## Cd6 S5 Se1 (Cm)
Stillinger-Weber (force field) results
conventional cell volume: 607.0 Å³
number of formula units Z: 2

## orpiment (arsenic trisulfide)
r²SCAN+rVV10 results
conventional cell volume: 475.4 Å³
number of formula units Z: 4
volume per atom: 23.77 Å³

## Cu1 Pd1 Sr1 (Pnma)
r²SCAN results
conventional cell volume (Z = 4): 254.2 Å³
volume per atom: 21.18 Å³

## body-centered tetragonal indium
r²SCANh results
conventional cell volume: 52.16 Å³
number of atoms in the cell: 2